- Hf4 S2 Se8 Zr1 in P3m1, Ta_Hf (site 4 of 4), substitution level 1/12: DFT (PBEsol) (remark: doubtful: the moment doesn't fit the electron count, so bands are partly filled on this k-mesh) total spin magnetic moment of the cell 0.594 μ_B, maximum site-projected spin moment 0.338 μ_B